[self-consistent phonons (a learned potential corrected by r2SCAN, on DFT's structure as the potential relaxed it when warm)] Na8Li(CN2)3(N3)3 (Pm-3m), temperature: 10: vibrational entropy at 10 K from SCPH with an r2SCAN-corrected machine-learning potential = 0 J/(mol K)
[self-consistent phonons (a learned potential corrected by r2SCAN, on DFT's structure as the potential relaxed it when warm)] Li3Pd2CuH9 (P-3m1), temperature: 10: vibrational entropy at 10 K from SCPH with an r2SCAN-corrected machine-learning potential = 0 J/(mol K), lowest temperature of dynamical stability from SCPH with an r2SCAN-corrected MLIP = 0.0 K